Computed values

compound & symmetry & system & method & work function φ [eV] \\
\hline
(212) tetragonal Ta$_3$Ru surface & P4/mmm & - & r²SCAN & 4.0 \\
Au5Ag2Al & Pbam & (100) surface, 5.6 Å film & r²SCAN & 4.5 \\